formula  space group  case  method  remark  formation energy [eV]
LaAg₆Al₆  C2/m  neutral B at an interstitial site (Bᵢ), 26 atoms per supercell, pure elements as reference  r2SCAN+D4  -  1.6
CaNd₂Os₃Si₉  I4mm  neutral Nd vacancy (VNd), Nd-rich limit  r2SCAN  -  5.1
RuPt₇  Fm3̄m  neutral Pt vacancy (VPt), Pt-rich limit  LDA  -  0.5
RhPd₁₂Ag₃  P4/mmm  neutral Ag vacancy (VAg) (site 2 of 2), 32 atoms per supercell, pure elements as reference  MACE-MPA-0 (machine-learned potential)  -  1.4
SrPt₃  R3̄m  neutral Pt vacancy (VPt) (site 1 of 3), supercell of 36 atoms, under strontium-rich conditions  PBEsol  -  1.4
Ta₂Co₃Au₂  R3̄m  neutral Au vacancy (VAu), 28 atoms per supercell, pure elements as reference  PBEsol  -  2.0
Ag₂PdO₂  C2/m  neutral Ag vacancy (VAg), 35 atoms per supercell, pure elements as reference  HSE06  doubtful: it includes the strain energy of another functional's geometry  1.2
Ba₃In(BO₃)₃  R3̄  neutral B vacancy (VB), B-rich limit  r2SCAN  -  9.2
Ti₄AlAsN₂  P6̄m2  neutral N vacancy (VN), 32 atoms per supercell, pure elements as reference  PET-OMat-S (machine-learned potential)  -  4.2
W3MoSeTe7  P3m1  neutral W vacancy (site 2 of 3), 36-atom cell, from the pure elements  SevenNet-l3i5 (machine-learned potential)  doubtful: it includes the strain energy of another functional's geometry  1.2
CuCd₂InSe₄  Cm  neutral Se vacancy (VSe), Se-rich limit  r2SCAN+rVV10  -  2.1
PrRh₂Zn₄  I4/mmm  neutral Zn vacancy (VZn), Zn-rich limit  r2SCAN  -  0.3
ZrW₂O₈  P2₁3  neutral O vacancy (VO), lattice site 4a (0.48 0.48 0.48), μ_O at the O-rich limit  r2SCAN  -  4.9
IrAg₂Zn₅  C2/m  neutral Zn on the Ag site (ZnAg), 32 atoms per supercell, pure elements as reference  HSE06  doubtful: it includes the strain energy of another functional's geometry  0.0
YIr₆Ge₃Si  P6̄m2  neutral Si on the Ge site (SiGe), 33 atoms per supercell, pure elements as reference  LAK  doubtful: it includes the strain energy of another functional's geometry  -1.0
V₂IrC  P6₃/mmc  neutral O at an interstitial site (Oᵢ), 32 atoms per supercell, pure elements as reference  HSE06  doubtful: it includes the strain energy of another functional's geometry  0.9
Ba2Mg4Sn3Ge  P-4m2  neutral Sn interstitial, 30-atom cell, from the pure elements  r2SCAN+rVV10  doubtful: it includes the strain energy of another functional's geometry  1.7
HgZn₇S₈  Cm  neutral S vacancy (VS) (site 3 of 8), 32 atoms per supercell, pure elements as reference  HSE06  doubtful: it includes the strain energy of another functional's geometry  3.9
Mg₃Pd  P6₃cm  neutral O at an interstitial site (Oᵢ), supercell of 24 atoms, under magnesium-rich conditions  HSE06  doubtful: it includes the strain energy of another functional's geometry  -3.5
La₂IrAu₃Al₄  P4̄m2  neutral Ir on the Al site (IrAl) (site 1 of 3), 30 atoms per supercell, pure elements as reference  PET-MAD-S 1.6 (machine-learned potential)  -  1.5
Mg3BN3  P63/mmc  neutral Mg vacancy, site 4f at 1/3 2/3 0.12, Mg-rich  r2SCAN  -  5.1
Ba₃Sn₅  Cmcm  neutral Ba vacancy (VBa), 8e site (0.29, 0, 0), under Ba-rich conditions  r2SCAN  -  2.9
Y₂Sc₃InN₆  P2/m  neutral Sc on the Y site (ScY), 24 atoms per supercell, pure elements as reference  PBEsol  -  -0.5
HInO₂  P2₁3  neutral In vacancy (VIn), 64 atoms per supercell, pure elements as reference  TM  doubtful: it includes the strain energy of another functional's geometry  7.6
Pb₅Sn₂S₅Se₂  Cm  neutral Se on the S site (SeS) (site 2 of 5), 42 atoms per supercell, pure elements as reference  MS2  doubtful: it includes the strain energy of another functional's geometry  0.0
Ca₂InBi₅  I4/mmm  neutral In on the Bi site (InBi) (next to 8 Bi and 4 Ca), 32 atoms per supercell, pure elements as reference  HSE06  doubtful: it includes the strain energy of another functional's geometry  -0.1
In₂SiO₅  P1̄  neutral Si vacancy (VSi) (site 1 of 2), 32 atoms per supercell, pure elements as reference  r2SCAN  -  15.0
Mg₄PdAg₂  R3̄m  neutral Mg vacancy (VMg) (7-fold site), 28 atoms per supercell, pure elements as reference  rev-vdW-DF2  doubtful: it includes the strain energy of another functional's geometry  1.7
K₂NaInAs₂  C2/c  neutral Na self-interstitial (Naᵢ), 24 atoms per supercell, pure elements as reference  LDA  doubtful: it includes the strain energy of another functional's geometry  0.7
ScTiIrNi  F4̄3m  neutral Ti on the Ir site (TiIr), 32 atoms per supercell, pure elements as reference  PBEsol  -  2.5
KLaIn₂Cl₆  R3  neutral H at an interstitial site (Hᵢ), 30 atoms per supercell, pure elements as reference  SOGGA11  doubtful: it includes the strain energy of another functional's geometry  2.0
BaLaCuThS5  Fmmm  neutral S vacancy, S-rich  r2SCAN  -  3.2